DFT results

Compound & Space group & Case & Method & Result & experimental value \\
\hline
Zr2Ni & I4/mcm & at 1.5 GPa & PBEsol & a-axis length 6.402 Å; c 5.120 Å; mass density 7.633 g/cc; average nearest-neighbor distance 2.665 Å; shortest Ni–neighbor distance in the first coordination shell 2.560 Å; longest Ni–X distance (X = first-shell neighbor) 2.717 Å & Zr2Ni (I4/mcm) at ambient pressure: density = 7.234 g/cm³ (single crystal, 293 K); Zr2Ni (tetragonal, I4/mcm) at ambient pressure: a = 6.425, c = 5.299 Å (X-ray diffraction) \\
Na2AgAs & Cmcm & - & r2SCAN, of the electrons alone, at long wavelengths & linear birefringence 0.952; index of refraction 3.107 & - \\
GeTiO$_{3}$ & R$\bar{3}$ & ultrathin sheet, 1 layer & LDA+U & surface IP 5.91 eV & - \\
GaBAs2 & P-4m2 & -3.6% uniaxial strain along [110] & PBEsol & polycrystalline transverse sound velocity 3.469 km/s; θ$_{D}$ from elastic constants 440.2 K & - \\